DFT results

| compound | symmetry | theory | result |
|---|---|---|---|
| HfTaSnC | No. 164 | DFT (r2SCAN) | N(EF) with SOC 0.32 per eV per atom |
| InGa2N3 | Cc | DFT (r2SCAN) | highest electromechanical coupling k² in the thickness-shear mode 1.9 %; maximum effective transverse piezoelectric coefficient e31,f 0.53 C/m2; max. energy harvesting FoM 2.8 GPa |